With HISS, we obtain for Cu2CoCrO4 (copper cobalt chromium oxide) [C2/m] (biaxially strained by +1.2% in the (001) plane) a largest single-site spin moment (m_max) of 2.606 μ_B, a strain energy per atom of 3.024 meV per atom and a mean in-plane stress (negative in compression) of 3.917 GPa.
With DFT-r2SCAN, we obtain for Ba3Ga3N5 (barium gallium nitride) [P-1] an average Bader volume of Ba of 24.5 Å³, an average Bader volume of Ga of 10.2 Å³ and an average Bader volume of N of 16.5 Å³.
Calculations on K3EuGe3O8(OH)2 [Pnma] with DFT-r2SCAN yield a depth of the other spin channel's band edge below the valence band maximum of 0.87 eV and an E_CBM(opposite spin) − E_CBM of 2.90 eV.
Calculations on AgPdO(PO4) [P-1] with r²SCAN shifted to the HSE06 gap yield a theoretical absorption onset relative to the band gap of 0.04 eV, a photon energy hν at the 10 per micron onset of direct absorption of 0.73 eV, a linear absorption coefficient (direct transitions, 589 nm) of 44 per μm and an ideal solar conversion efficiency of a 0.5 micron thick PV cell without phonon-assisted absorption of 20.8 %.
With r²SCAN + spin-orbit coupling, we obtain for hole carriers in silicon diselenide (SiSe2) [P21/c] a max. power factor/τ (T = 300 K) of 9.1 ×10¹⁰ W/(m K² s), a max. power factor/τ (T = 600 K) of 12 ×10¹⁰ W/(m K² s) and a max. power factor/τ (T = 900 K) of 14 ×10¹⁰ W/(m K² s).
With DFT-HSE06, we obtain for KLiPbF6 (potassium lithium lead fluoride) [P-31c] a theoretical E_g of 5.7 eV.
Calculations on La3P2Se [P-3m1] with DFT-r2SCAN yield a bulk modulus B_0 of 74 GPa.
With GAM, we obtain for In4PAsSb2 [R3m] (at 1 GPa) a theoretical E_g of 0.0 eV.
With DFT-HSE06, we obtain for AgCoSe4 (silver cobalt selenide) [P2/m] a theoretical E_g of 0.0 eV.
Calculations on Zr4P3S [R-3m] with DFT-r2SCAN yield a plasma energy of 4.94 eV, a root mean square (RMS) electron velocity on the Fermi surface of 6.34 ×10⁵ m/s, a figure of merit ρ_0λ of 13.6 ×10⁻¹⁶ Ω m², a ħω_p,min of 3.21 eV, an ω_p,max of 5.60 eV and a resistivity–mean free path product along the best axis of 10.7 ×10⁻¹⁶ Ω m².
With DFT-HSE06, we obtain for Cd2VO4 (cadmium vanadium oxide) [C2/m] a net magnetization of 0.1 μB/atom.
With r²SCAN+U, we obtain for RbCoF4 (rubidium cobalt fluoride) [P-1] a conduction-band density-of-states effective mass of 39 m0, an effective density of states for electrons at room temperature of 6.1e+21 per cm³, a ΔE to next CB (same spin) of 0.01 eV, a hole DOS effective mass of 28 m0, an effective density of states in the valence band at room temperature of 3.6e+21 per cm³ and a VB1–VB2 splitting in the spin channel of the VBM of 0.03 eV.
With DFT-r2SCAN, we obtain for the (10-12) surface of Ti3Mn2Si3 [P63/mcm] an E_surf of 2.1 J/m2.
With r²SCAN+rVV10 with HSE06 band edges, we obtain for the point defect N_O in PdSe2O5 [C2/c] (on the 8f position with (x, y, z) = (0.13, 0.23, 0.51)) a number of unpaired electrons in the 0 charge state of 1 and a number of unpaired electrons in the -1 charge state of 0.00.
Calculations on CoRuTe4 (cobalt ruthenium telluride) [P21/c] with DFT-r2SCAN yield a Te 5p electron count per atom (filled states) of 4.1 and a mean energy of the filled tellurium 5p states measured from the Fermi level of -3.99 eV.
With DFT-HSE06, we obtain for HgPb2SnTe4 (mercury lead tin telluride) [P2/m] a near-Fermi-level density of states (DOS, window half-width ≈ 0.2 eV) of 0.148 states/eV per atom.